When O vacancy in Ba3ZnNb2O9 in P-3m1 (site 6i at 0.17 0.83 0.68) is calculated with r2SCAN with HSE06 band edges (remark: further charges may be stable), the transition level above valence band (+2/+1) is 3.63 eV, the transition level above valence band (+1/0) is 3.80 eV and the transition level below conduction band (+1/0) is 0.55 eV.
We ran r2SCAN with HSE06 band edges on Li on Zn's site in CdZn4Se5 in I-4m2 (site 4e at 0 0 0.39) and found that its transition level above valence band (0/-1) is 0.08 eV and its transition level below conduction band (0/-1) is 2.03 eV.
We ran HSE06 hybrid DFT on S on the Cd site in CdS in P6₃mc, No. 186 (site 2b at 1/3 2/3 0.25) and found that its transition level above valence band (+2/+1) is 0.11 eV, its transition level below conduction band (+2/+1) is 2.07 eV, its transition level above valence band (+1/0) is 0.84 eV, its transition level below conduction band (+1/0) is 1.34 eV, its transition level above valence band (0/-1) is 1.82 eV and its transition level below conduction band (0/-1) is 0.36 eV.
When a Cl-for-S substitution in SnPt₂S₆ in C2/m, No. 12 (site 4i at 0.33 0 0.9) is calculated with HSE06 hybrid DFT (remark: further charges may be stable), the transition level above valence band (+1/0) is 1.35 eV and the transition level below conduction band (+1/0) is 0.57 eV.
When a Se-for-Sb substitution in RuTaSb in F4̄3m, No. 216 is calculated with HSE06 hybrid DFT (remark: further charges may be stable), the transition level above valence band (+1/0) is 1.29 eV and the transition level below conduction band (+1/0) is 0.00 eV.
When F vacancy in Sr3B6O11F2 in P21 (site 2a at 0.34 0.44 0.9) is calculated with r2SCAN with HSE06 band edges (remark: further charges may be stable), the transition level above valence band (+1/0) is 5.10 eV, the transition level below conduction band (+1/0) is 2.14 eV, the transition level above valence band (0/-1) is 6.14 eV and the transition level below conduction band (0/-1) is 1.10 eV.
When F on O's site in amorphous LaAlO3 (mean over sites) is calculated with r2SCAN meta-GGA (remark: the same calculation in HSE06 failed its lab check; a learned potential made the glass), the transition level above valence band (+1/0) is 3.80 eV, the transition level above valence band (0/-1) is 3.70 eV and the transition level above valence band (+1/-1) is 3.75 eV.
We ran HSE06 hybrid DFT on Mn on Ga's site next to interstitial H in wurtzite GaN in P63mc (remark: at or just beyond a band edge in HSE06) and found that its transition level above valence band (0/-1) is 3.25 eV and its transition level below conduction band (0/-1) is -0.05 eV.